First-principles data

orthorhombic ClErS (Pmmn, orthorhombic), hole carriers by r2SCAN+SOC => Seebeck coefficient at room temperature and a carrier concentration of 1e+18 cm⁻³ 532 μV K⁻¹, Seebeck coefficient at room temperature and a carrier concentration of 1e+19 cm⁻³ 334 μV K⁻¹, Seebeck coefficient at room temperature and a carrier concentration of 1e+20 cm⁻³ 144 μV K⁻¹, Seebeck coefficient at room temperature and a carrier concentration of 1e+21 cm⁻³ 50 μV K⁻¹
orthorhombic CdHg2S2Se (Cmc2_1, orthorhombic), conduction electrons by HSE06+SOC => Seebeck coefficient at room temperature and a carrier concentration of 1e+18 cm⁻³ -180 μV K⁻¹, Seebeck coefficient at room temperature and a carrier concentration of 1e+19 cm⁻³ -58 μV K⁻¹
orthorhombic GePtS (Pca2_1, orthorhombic), conduction electrons by HSE06+SOC => Seebeck coefficient at room temperature and a carrier concentration of 1e+18 cm⁻³ -403 μV K⁻¹, Seebeck coefficient at room temperature and a carrier concentration of 1e+19 cm⁻³ -224 μV K⁻¹, Seebeck coefficient at room temperature and a carrier concentration of 1e+20 cm⁻³ -90 μV K⁻¹, Seebeck coefficient at room temperature and a carrier concentration of 1e+21 cm⁻³ -35 μV K⁻¹
monoclinic CaLa2O6Pd (P2_1/c, monoclinic), hole carriers by HSE06+SOC => Seebeck coefficient at room temperature and a carrier concentration of 1e+18 cm⁻³ 727 μV K⁻¹, Seebeck coefficient at room temperature and a carrier concentration of 1e+19 cm⁻³ 528 μV K⁻¹, Seebeck coefficient at room temperature and a carrier concentration of 1e+20 cm⁻³ 330 μV K⁻¹, Seebeck coefficient at room temperature and a carrier concentration of 1e+21 cm⁻³ 139 μV K⁻¹
Zn2Sn2Sb3As (C2), electrons by HSE06+SOC => Seebeck coefficient at room temperature and a carrier concentration of 1e+18 cm⁻³ -182 μV K⁻¹, Seebeck coefficient at room temperature and a carrier concentration of 1e+19 cm⁻³ -121 μV K⁻¹, Seebeck coefficient at room temperature and a carrier concentration of 1e+20 cm⁻³ -47 μV K⁻¹
rhombohedral AuF6Rb (R-3, rhombohedral), hole carriers by HSE06+SOC (remark: The holes are so heavy that they may hop rather than move in bands, which the calculation assumes) => Seebeck coefficient at room temperature and a carrier concentration of 1e+18 cm⁻³ 849 μV K⁻¹, Seebeck coefficient at room temperature and a carrier concentration of 1e+19 cm⁻³ 650 μV K⁻¹, Seebeck coefficient at room temperature and a carrier concentration of 1e+20 cm⁻³ 452 μV K⁻¹, Seebeck coefficient at room temperature and a carrier concentration of 1e+21 cm⁻³ 251 μV K⁻¹
Ca4NF5 (Immm), holes by r2SCAN+SOC => Seebeck coefficient at room temperature and a carrier concentration of 1e+18 cm⁻³ 727 μV K⁻¹, Seebeck coefficient at room temperature and a carrier concentration of 1e+19 cm⁻³ 529 μV K⁻¹, Seebeck coefficient at room temperature and a carrier concentration of 1e+20 cm⁻³ 334 μV K⁻¹, Seebeck coefficient at room temperature and a carrier concentration of 1e+21 cm⁻³ 160 μV K⁻¹
rhombohedral Hg5SSe4 (R3m, rhombohedral), conduction electrons by r2SCAN+SOC (remark: The undoped crystal's own electrons and holes change the coefficient by 10 μV/K or more up to 10¹⁸ per cm³ at 300 K, up to 10¹⁹ at 600 K and up to 10¹⁹ at 900 K, and the second set's often at heavier doping and lower temperature too. Those values hang on the overlap, and on giving electrons and holes the same relaxation time. r2SCAN can close a real gap) => Seebeck coefficient at room temperature and a carrier concentration of 1e+18 cm⁻³ -76 μV K⁻¹, Seebeck coefficient at room temperature and a carrier concentration of 1e+19 cm⁻³ -84 μV K⁻¹, Seebeck coefficient at room temperature and a carrier concentration of 1e+20 cm⁻³ -23 μV K⁻¹
orthorhombic AgAsPtS2 (Cmc2_1, orthorhombic), conduction electrons by r2SCAN+SOC (remark: The undoped crystal's own electrons and holes change the coefficient by 10 μV/K or more up to 10¹⁸ per cm³ at 300 K, up to 10¹⁹ at 600 K and up to 10²⁰ at 900 K, and the second set's often at heavier doping and lower temperature too. Those values hang on the gap, and on giving electrons and holes the same relaxation time. r2SCAN usually makes a gap too narrow. HSE06 gives these bands a gap of 0.69 eV) => Seebeck coefficient at room temperature and a carrier concentration of 1e+18 cm⁻³ -402 μV K⁻¹, Seebeck coefficient at room temperature and a carrier concentration of 1e+19 cm⁻³ -250 μV K⁻¹, Seebeck coefficient at room temperature and a carrier concentration of 1e+20 cm⁻³ -119 μV K⁻¹, Seebeck coefficient at room temperature and a carrier concentration of 1e+21 cm⁻³ -53 μV K⁻¹
TlF3 (Pnma), holes by r2SCAN+SOC (remark: The holes are so heavy that they may hop rather than move in bands, which the calculation assumes) => Seebeck coefficient at room temperature and a carrier concentration of 1e+18 cm⁻³ 832 μV K⁻¹, Seebeck coefficient at room temperature and a carrier concentration of 1e+19 cm⁻³ 633 μV K⁻¹, Seebeck coefficient at room temperature and a carrier concentration of 1e+20 cm⁻³ 435 μV K⁻¹, Seebeck coefficient at room temperature and a carrier concentration of 1e+21 cm⁻³ 237 μV K⁻¹
Sc2SnTe4 (C2/m), electrons by r2SCAN+SOC (remark: The undoped crystal's own electrons and holes change the coefficient by 10 μV/K or more up to 10¹⁹ per cm³ at 300 K, up to 10²⁰ at 600 K and up to 10²⁰ at 900 K, and the second set's often at heavier doping and lower temperature too. Those values hang on the gap, and on giving electrons and holes the same relaxation time. r2SCAN usually makes a gap too narrow. HSE06 gives these bands a gap of 0.27 eV) => Seebeck coefficient at room temperature and a carrier concentration of 1e+18 cm⁻³ -90 μV K⁻¹, Seebeck coefficient at room temperature and a carrier concentration of 1e+19 cm⁻³ -166 μV K⁻¹, Seebeck coefficient at room temperature and a carrier concentration of 1e+20 cm⁻³ -128 μV K⁻¹, Seebeck coefficient at room temperature and a carrier concentration of 1e+21 cm⁻³ -36 μV K⁻¹
monoclinic Ba2O3Zn (C2/c, monoclinic), conduction electrons by r2SCAN+SOC => Seebeck coefficient at room temperature and a carrier concentration of 1e+18 cm⁻³ -371 μV K⁻¹, Seebeck coefficient at room temperature and a carrier concentration of 1e+19 cm⁻³ -184 μV K⁻¹, Seebeck coefficient at room temperature and a carrier concentration of 1e+20 cm⁻³ -63 μV K⁻¹, Seebeck coefficient at room temperature and a carrier concentration of 1e+21 cm⁻³ -39 μV K⁻¹
monoclinic La2O5Si (C2/c, monoclinic), hole carriers by HSE06+SOC (remark: The holes are so heavy that they may hop rather than move in bands, which the calculation assumes) => Seebeck coefficient at room temperature and a carrier concentration of 1e+18 cm⁻³ 700 μV K⁻¹, Seebeck coefficient at room temperature and a carrier concentration of 1e+19 cm⁻³ 502 μV K⁻¹, Seebeck coefficient at room temperature and a carrier concentration of 1e+20 cm⁻³ 307 μV K⁻¹, Seebeck coefficient at room temperature and a carrier concentration of 1e+21 cm⁻³ 129 μV K⁻¹
La2N2Se (C2/c), holes by r2SCAN+SOC (remark: The undoped crystal's own electrons and holes change the coefficient by 10 μV/K or more up to 10¹⁹ per cm³ at 900 K, and the second set's often at heavier doping and lower temperature too. Those values hang on the gap, and on giving electrons and holes the same relaxation time. r2SCAN usually makes a gap too narrow. HSE06 gives these bands a gap of 1.28 eV) => Seebeck coefficient at room temperature and a carrier concentration of 1e+18 cm⁻³ 616 μV K⁻¹, Seebeck coefficient at room temperature and a carrier concentration of 1e+19 cm⁻³ 418 μV K⁻¹, Seebeck coefficient at room temperature and a carrier concentration of 1e+20 cm⁻³ 226 μV K⁻¹, Seebeck coefficient at room temperature and a carrier concentration of 1e+21 cm⁻³ 59 μV K⁻¹
orthorhombic IrNbSi (Pnma, orthorhombic), conduction electrons by r2SCAN+SOC (remark: The undoped crystal's own electrons and holes change the coefficient by 10 μV/K or more up to 10²¹ per cm³ at 300 K, up to 10²¹ at 600 K and up to 10²¹ at 900 K, and the second set's often at heavier doping and lower temperature too. Those values, of which some even have their sign reversed, hang on the overlap, and on giving electrons and holes the same relaxation time. HSE06 gives these bands no gap) => Seebeck coefficient at room temperature and a carrier concentration of 1e+18 cm⁻³ 0 μV K⁻¹, Seebeck coefficient at room temperature and a carrier concentration of 1e+19 cm⁻³ 0 μV K⁻¹, Seebeck coefficient at room temperature and a carrier concentration of 1e+20 cm⁻³ 0 μV K⁻¹, Seebeck coefficient at room temperature and a carrier concentration of 1e+21 cm⁻³ 1 μV K⁻¹
rocksalt PPr, hole carriers by HSE => Seebeck coefficient at room temperature and a carrier concentration of 1e+18 cm⁻³ -3 μV K⁻¹, Seebeck coefficient at room temperature and a carrier concentration of 1e+19 cm⁻³ -2 μV K⁻¹, Seebeck coefficient at room temperature and a carrier concentration of 1e+20 cm⁻³ 1 μV K⁻¹, Seebeck coefficient at room temperature and a carrier concentration of 1e+21 cm⁻³ 20 μV K⁻¹
CsH5P2O6 (C2/c), electrons by HSE06+SOC => Seebeck coefficient at room temperature and a carrier concentration of 1e+18 cm⁻³ -574 μV K⁻¹, Seebeck coefficient at room temperature and a carrier concentration of 1e+19 cm⁻³ -377 μV K⁻¹, Seebeck coefficient at room temperature and a carrier concentration of 1e+20 cm⁻³ -192 μV K⁻¹, Seebeck coefficient at room temperature and a carrier concentration of 1e+21 cm⁻³ -71 μV K⁻¹
SrAg2Ge2 (I4/mmm), electrons by r2SCAN+SOC (remark: The undoped crystal's own electrons and holes change the coefficient by 10 μV/K or more up to 10²¹ per cm³ at 300 K, up to 10²¹ at 600 K and up to 10²¹ at 900 K, and the second set's often at heavier doping and lower temperature too. Those values, of which some even have their sign reversed, hang on the overlap, and on giving electrons and holes the same relaxation time. r2SCAN can close a real gap) => Seebeck coefficient at room temperature and a carrier concentration of 1e+18 cm⁻³ 2 μV K⁻¹, Seebeck coefficient at room temperature and a carrier concentration of 1e+19 cm⁻³ 2 μV K⁻¹, Seebeck coefficient at room temperature and a carrier concentration of 1e+20 cm⁻³ 2 μV K⁻¹, Seebeck coefficient at room temperature and a carrier concentration of 1e+21 cm⁻³ 1 μV K⁻¹
rhombohedral DyRbS2 (R-3m, rhombohedral), conduction electrons by HSE => Seebeck coefficient at room temperature and a carrier concentration of 1e+18 cm⁻³ -526 μV K⁻¹, Seebeck coefficient at room temperature and a carrier concentration of 1e+19 cm⁻³ -330 μV K⁻¹, Seebeck coefficient at room temperature and a carrier concentration of 1e+20 cm⁻³ -149 μV K⁻¹, Seebeck coefficient at room temperature and a carrier concentration of 1e+21 cm⁻³ -40 μV K⁻¹
hexagonal GeHoLi (P-62m, hexagonal), hole carriers by r2SCAN+SOC (remark: The undoped crystal's own electrons and holes change the coefficient by 10 μV/K or more up to 10²⁰ per cm³ at 300 K, up to 10²⁰ at 600 K and up to 10²¹ at 900 K, and the second set's often at heavier doping and lower temperature too. Those values, of which some even have their sign reversed, hang on the overlap, and on giving electrons and holes the same relaxation time. r2SCAN can close a real gap. In the DFT code and without spin-orbit coupling, HSE06 gives these bands no gap) => Seebeck coefficient at room temperature and a carrier concentration of 1e+18 cm⁻³ -37 μV K⁻¹, Seebeck coefficient at room temperature and a carrier concentration of 1e+19 cm⁻³ -34 μV K⁻¹, Seebeck coefficient at room temperature and a carrier concentration of 1e+20 cm⁻³ 19 μV K⁻¹, Seebeck coefficient at room temperature and a carrier concentration of 1e+21 cm⁻³ 27 μV K⁻¹
CsBa2Nb3O10 (P4/mmm), electrons by HSE06+SOC => Seebeck coefficient at room temperature and a carrier concentration of 1e+18 cm⁻³ -429 μV K⁻¹, Seebeck coefficient at room temperature and a carrier concentration of 1e+19 cm⁻³ -231 μV K⁻¹, Seebeck coefficient at room temperature and a carrier concentration of 1e+20 cm⁻³ -56 μV K⁻¹
Na5Y4Si4O16F (I-4), electrons by r2SCAN+SOC => Seebeck coefficient at room temperature and a carrier concentration of 1e+18 cm⁻³ -412 μV K⁻¹, Seebeck coefficient at room temperature and a carrier concentration of 1e+19 cm⁻³ -221 μV K⁻¹, Seebeck coefficient at room temperature and a carrier concentration of 1e+20 cm⁻³ -73 μV K⁻¹
BiInO3 (Pna21), electrons by r2SCAN+SOC => Seebeck coefficient at room temperature and a carrier concentration of 1e+18 cm⁻³ -663 μV K⁻¹, Seebeck coefficient at room temperature and a carrier concentration of 1e+19 cm⁻³ -465 μV K⁻¹, Seebeck coefficient at room temperature and a carrier concentration of 1e+20 cm⁻³ -273 μV K⁻¹, Seebeck coefficient at room temperature and a carrier concentration of 1e+21 cm⁻³ -106 μV K⁻¹
tetragonal Ag2BeS4Sn (I-4, tetragonal), hole carriers by r2SCAN+SOC => Seebeck coefficient at room temperature and a carrier concentration of 1e+18 cm⁻³ 679 μV K⁻¹, Seebeck coefficient at room temperature and a carrier concentration of 1e+19 cm⁻³ 482 μV K⁻¹, Seebeck coefficient at room temperature and a carrier concentration of 1e+20 cm⁻³ 296 μV K⁻¹, Seebeck coefficient at room temperature and a carrier concentration of 1e+21 cm⁻³ 135 μV K⁻¹
Ag3In(AsO4)2 (C2/m), holes by r2SCAN+SOC (remark: The undoped crystal's own electrons and holes change the coefficient by 10 μV/K or more up to 10¹⁸ per cm³ at 600 K and up to 10¹⁹ at 900 K, and the second set's often at heavier doping and lower temperature too. Those values, of which some even have their sign reversed, hang on the gap, and on giving electrons and holes the same relaxation time. r2SCAN usually makes a gap too narrow. HSE06 gives these bands a gap of 2.00 eV) => Seebeck coefficient at room temperature and a carrier concentration of 1e+18 cm⁻³ 720 μV K⁻¹, Seebeck coefficient at room temperature and a carrier concentration of 1e+19 cm⁻³ 522 μV K⁻¹, Seebeck coefficient at room temperature and a carrier concentration of 1e+20 cm⁻³ 326 μV K⁻¹, Seebeck coefficient at room temperature and a carrier concentration of 1e+21 cm⁻³ 140 μV K⁻¹
In7GeIrO8 (F-43m), holes by r2SCAN+SOC (remark: The undoped crystal's own electrons and holes change the coefficient by 10 μV/K or more up to 10¹⁸ per cm³ at 600 K and up to 10²⁰ at 900 K, and the second set's often at heavier doping and lower temperature too. Those values, of which some even have their sign reversed, hang on the gap, and on giving electrons and holes the same relaxation time. r2SCAN usually makes a gap too narrow. HSE06 gives these bands a gap of 1.29 eV; The holes are so heavy that they may hop rather than move in bands, which the calculation assumes) => Seebeck coefficient at room temperature and a carrier concentration of 1e+18 cm⁻³ 773 μV K⁻¹, Seebeck coefficient at room temperature and a carrier concentration of 1e+19 cm⁻³ 574 μV K⁻¹, Seebeck coefficient at room temperature and a carrier concentration of 1e+20 cm⁻³ 376 μV K⁻¹, Seebeck coefficient at room temperature and a carrier concentration of 1e+21 cm⁻³ 181 μV K⁻¹
HfS2 (Fd-3m), holes by HSE06+SOC => Seebeck coefficient at room temperature and a carrier concentration of 1e+18 cm⁻³ 532 μV K⁻¹, Seebeck coefficient at room temperature and a carrier concentration of 1e+19 cm⁻³ 336 μV K⁻¹, Seebeck coefficient at room temperature and a carrier concentration of 1e+20 cm⁻³ 158 μV K⁻¹, Seebeck coefficient at room temperature and a carrier concentration of 1e+21 cm⁻³ 59 μV K⁻¹
CaSnF6 (R-3), electrons by HSE06+SOC => Seebeck coefficient at room temperature and a carrier concentration of 1e+18 cm⁻³ -449 μV K⁻¹, Seebeck coefficient at room temperature and a carrier concentration of 1e+19 cm⁻³ -255 μV K⁻¹, Seebeck coefficient at room temperature and a carrier concentration of 1e+20 cm⁻³ -94 μV K⁻¹, Seebeck coefficient at room temperature and a carrier concentration of 1e+21 cm⁻³ -22 μV K⁻¹
Zr3TiS8 (R-3m), electrons by r2SCAN+SOC (remark: The undoped crystal's own electrons and holes change the coefficient by 10 μV/K or more up to 10¹⁸ per cm³ at 600 K and up to 10¹⁹ at 900 K, and the second set's often at heavier doping and lower temperature too. Those values hang on the gap, and on giving electrons and holes the same relaxation time. r2SCAN usually makes a gap too narrow. HSE06 gives these bands a gap of 1.28 eV) => Seebeck coefficient at room temperature and a carrier concentration of 1e+18 cm⁻³ -481 μV K⁻¹, Seebeck coefficient at room temperature and a carrier concentration of 1e+19 cm⁻³ -291 μV K⁻¹, Seebeck coefficient at room temperature and a carrier concentration of 1e+20 cm⁻³ -155 μV K⁻¹, Seebeck coefficient at room temperature and a carrier concentration of 1e+21 cm⁻³ -65 μV K⁻¹
rhombohedral Au4P10Sn (R3m, rhombohedral), hole carriers by HSE06+SOC => Seebeck coefficient at room temperature and a carrier concentration of 1e+18 cm⁻³ 1 μV K⁻¹, Seebeck coefficient at room temperature and a carrier concentration of 1e+19 cm⁻³ 4 μV K⁻¹, Seebeck coefficient at room temperature and a carrier concentration of 1e+20 cm⁻³ 23 μV K⁻¹, Seebeck coefficient at room temperature and a carrier concentration of 1e+21 cm⁻³ 27 μV K⁻¹
monoclinic BiGaRh2S6 (P2_1/m, monoclinic), conduction electrons by HSE06+SOC => Seebeck coefficient at room temperature and a carrier concentration of 1e+18 cm⁻³ -618 μV K⁻¹, Seebeck coefficient at room temperature and a carrier concentration of 1e+19 cm⁻³ -420 μV K⁻¹, Seebeck coefficient at room temperature and a carrier concentration of 1e+20 cm⁻³ -224 μV K⁻¹, Seebeck coefficient at room temperature and a carrier concentration of 1e+21 cm⁻³ -61 μV K⁻¹
tetragonal BaGe2P2 (P4_2mc, tetragonal), hole carriers by HSE06+SOC => Seebeck coefficient at room temperature and a carrier concentration of 1e+18 cm⁻³ 352 μV K⁻¹, Seebeck coefficient at room temperature and a carrier concentration of 1e+19 cm⁻³ 168 μV K⁻¹, Seebeck coefficient at room temperature and a carrier concentration of 1e+20 cm⁻³ 52 μV K⁻¹, Seebeck coefficient at room temperature and a carrier concentration of 1e+21 cm⁻³ 41 μV K⁻¹